Calculated properties

Formula  Space group  Functional  Result
Sr$_3$Sb$_2$P  P$\bar{6}$2m  PET-MAD-S 1.6 (machine-learned potential)  cell volume (12 atoms) 410.3 Å³; volume per atom 34.19 Å³
Co-Ni-Al compound Co$_2$NiAl$_3$  P4/mmm  EAM (force field)  cell volume 78.90 Å³; number of formula units Z 1
Sr$_2$FeTaO$_6$ (strontium iron tantalum oxide)  P4/mmm  mBEEF  cell volume V (10 atoms) 127.7 Å³
NbTi3Ge2  I4mm  LDA  conventional cell volume (12 atoms) 186.5 Å³
YScN2  P3m1  LDA  unit cell volume 59.07 Å³; number of atoms in the cell 4
ZnCdS$_4$ (zinc cadmium sulfide)  P2$_1$/c  PBEsol  volume of the conventional unit cell 225.4 Å³; number of formula units Z 2; volume per atom 18.78 Å³
cubic SnO$_2$  Pa$\bar{3}$  r2SCAN+rVV10  cell volume (Z = 4) 131.8 Å³; volume per atom 10.98 Å³
Nd-Mg compound NdMg$_{12}$  I4/mmm  r2SCAN  unit cell volume (26 atoms) 620.6 Å³; volume per atom 23.87 Å³
Co3O2(BO3)  Pbam  r2SCAN+U  volume of the unit cell (36 atoms) 331.6 Å³; volume per atom 9.210 Å³
Co$_2$P$_2$SeS  P2$_1$  r2SCAN+rVV10  unit cell volume (12 atoms) 164.7 Å³
Ta-Nb-W compound TaNb$_2$W$_5$  Amm2  PBEsol  unit cell volume 520.6 Å³; number of formula units Z 4
Pd$_{11}$Ag$_{24}$I (palladium silver iodide)  Cm  r2SCAN  unit-cell volume (72 atoms) 1210 Å³
CeRhSe$_3$ (cerium rhodium selenide)  Pnma  r2SCAN  conventional cell volume (20 atoms) 438.0 Å³; volume per atom 21.90 Å³
Sc-Zr-Co-Zn compound ScZrCoZn  P4mm  PBEsol  volume of the conventional unit cell 66.11 Å³; number of formula units Z 1
Mo-Pt-Ni compound Mo$_2$Pt$_3$Ni  P$\bar{6}$m2  PET-OMat-S (machine-learned potential)  conventional cell volume 89.10 Å³; number of atoms in the cell 6
La$_3$YO$_6$ (lanthanum yttrium oxide)  R$\bar{3}$  MACE-MPA-0 (machine-learned potential)  cell volume V (hexagonal axes) 1066 Å³; number of atoms in the cell 60
HfZr3GaSi  C2  r2SCAN+SOC  unit cell volume (Z = 2) 236.0 Å³; volume per atom 19.67 Å³
Ti6BSi2  P-62m  r2SCAN  cell volume V 131.2 Å³; number of formula units Z 1
Mn$_2$CoGe (manganese cobalt germanide)  P4/mmm  optPBE-vdW  unit cell volume (Z = 1) 48.63 Å³
3R-MoS$_2$  -  r2SCAN+D4  volume of the conventional unit cell (hexagonal axes, 9 atoms) 163.1 Å³
SnMgSi$_2$O$_6$  R$\bar{3}$  rev-vdW-DF2  cell volume V (hexagonal axes, 60 atoms) 754.7 Å³
RbWF$_6$ (rubidium tungsten fluoride)  R$\bar{3}$  PET-OMat-S (machine-learned potential)  volume of the unit cell (hexagonal axes) 429.7 Å³; number of atoms in the cell 24; volume per atom 17.90 Å³
Ta4CdC2P  Amm2  r2SCAN  volume of the unit cell 233.6 Å³; number of atoms in the cell 16; volume per atom 14.60 Å³
Rb$_3$Li$_3$Fe$_2$F$_{12}$ (rubidium lithium iron fluoride)  Ia$\bar{3}$d  r2SCAN+U  unit cell volume (160 atoms) 2330 Å³; volume per atom 14.56 Å³
Ru-Al compound RuAl$_2$  Fm$\bar{3}$m  LDA  cell volume V 193.4 Å³; number of atoms in the cell 12
NbMo2  P-3m1  PET-OMAD-S (machine-learned potential)  cell volume V 47.87 Å³; number of atoms in the cell 3
Ta$_3$MoZn$_2$C$_2$ (tantalum molybdenum zinc carbide)  P3m1  PBEsol  volume of the unit cell (Z = 1) 110.3 Å³
Ga$_2$In$_2$AsP$_3$  P3m1  PBEsol  unit cell volume 186.7 Å³; number of formula units Z 1; volume per atom 23.34 Å³
AlTi$_4$C$_2$P  P$\bar{6}$m2  PBEsol  conventional cell volume (8 atoms) 103.7 Å³
Sr$_3$Nb$_2$CrO$_9$ (strontium niobium chromium oxide)  P$\bar{3}$m1  PBE+U  unit-cell volume (Z = 1) 197.0 Å³; volume per atom 13.13 Å³
ZrY$_2$Sr$_2$KSb$_2$S$_2$Cl  P4/nmm  r2SCAN  unit cell volume 621.5 Å³; number of atoms in the cell 22
BaTcP  P4/nmm  r2SCAN  volume of the unit cell 166.5 Å³; number of formula units Z 2